Computed values

crystal, symmetry, functional, remark, result
berthierite (FeSb2S4), -, r²SCAN, -, unit cell volume 626.1 Å³; number of formula units Z 4
trigonal YAl2Si2, P-3m1, r²SCAN, -, unit cell volume 100.1 Å³; number of atoms in the cell 5
hexagonal Zr5TaC2N4, P-6m2, r²SCAN+SOC, -, unit cell volume (Z = 1) 145.2 Å³
Pd2AgSb, P4/mmm, PET-OMat-S (machine-learned potential), doubtful: it relaxed to a cell whose proportions differ from the given one's by over 8%, unit cell volume 70.36 Å³; number of formula units Z 1
hexagonal Ni6ZnPb, P-6m2, r²SCAN, -, unit cell volume (Z = 1) 98.35 Å³
TiWGe, P-62m, PET-OMat-S (machine-learned potential), -, unit cell volume 143.3 Å³; number of atoms in the cell 9; volume per atom 15.92 Å³
tetragonal TiSn2O4, P42/mbc, r²SCAN, -, unit cell volume 431.2 Å³; number of formula units Z 4; volume per atom 15.40 Å³
trigonal PbHg2Se2Te, P3m1, r²SCAN, -, unit cell volume 162.0 Å³; number of atoms in the cell 6
hexagonal Ti2Te, P63/mmc, PET-OMat-S (machine-learned potential), -, unit cell volume (6 atoms) 121.6 Å³
SrAgSn3, I4mm, r²SCAN, -, unit cell volume 281.4 Å³; number of atoms in the cell 10
cubic RbLi3Ta4O12, Im-3, SevenNet-l3i5 (machine-learned potential), -, unit cell volume 464.7 Å³; number of formula units Z 2
tetragonal Hf2WCrN2, P4mm, PBEsol, -, unit cell volume (6 atoms) 73.68 Å³
tetragonal TiPtCu2, P4/mmm, SCAN, -, unit cell volume (4 atoms) 53.69 Å³
triclinic Al5Ga3P4As4, P1, r²SCAN, -, unit cell volume (16 atoms) 279.1 Å³; volume per atom 17.44 Å³
tetragonal Fe2AuGa, P4/mmm, revPBE, -, unit cell volume 57.68 Å³; number of atoms in the cell 4
monoclinic NaLiTi2O4, C2/m, MACE-MPA-0 (machine-learned potential), -, unit cell volume 164.6 Å³; number of atoms in the cell 16
2H-TaSe2, P63/mmc, rev-vdW-DF2, -, unit cell volume (6 atoms) 133.4 Å³
tetragonal KN3, I4/mcm, HSE06+D3, -, unit cell volume (Z = 4) 255.2 Å³
triclinic Li2CrV(PO4)2(OH)2, P-1, r²SCAN+U, -, unit cell volume 173.2 Å³; number of atoms in the cell 18
cubic InCl, Fm-3m, r²SCAN, -, unit cell volume (Z = 4) 259.8 Å³
BaSrCaRuO6, F-43m, r²SCAN+rVV10, not the ground state, unit cell volume (Z = 4) 559.8 Å³
tetragonal RbNbO3, P4mm, MACE-MPA-0 (machine-learned potential), -, unit cell volume (Z = 1) 90.00 Å³
HfPt2SSe5, P3m1, r²SCAN+rVV10, -, unit cell volume (Z = 1) 200.1 Å³; volume per atom 22.24 Å³
Ta2NbS6, Cm, LDA, -, unit cell volume 329.4 Å³; number of formula units Z 2
hexagonal ThMg26B54, P6/mmm, r²SCAN, -, unit cell volume 790.6 Å³; number of formula units Z 1
RbLaTiO4, P4/nmm, r²SCAN, -, unit cell volume 216.6 Å³; number of atoms in the cell 14; volume per atom 15.47 Å³
hcp Sn, P63/mmc, PBEsol, -, unit cell volume 52.51 Å³; number of atoms in the cell 2
BaNiCu2, R3m, HSE06, -, "unit cell volume (hexagonal axes, Z = 3) 252.8 Å³"
orthorhombic TlBa2YO5, Cmc21, r²SCAN, -, unit cell volume 610.2 Å³; number of atoms in the cell 36
barite-type KBF4, -, PBEsol, -, unit cell volume (24 atoms) 331.9 Å³
Ga3AlN3As, P3m1, optB86b-vdW, -, unit cell volume 111.1 Å³; number of atoms in the cell 8
BaCaMg4Bi4, Cmme, PET-MAD-S 1.6 (machine-learned potential), -, unit cell volume 1243 Å³; number of atoms in the cell 40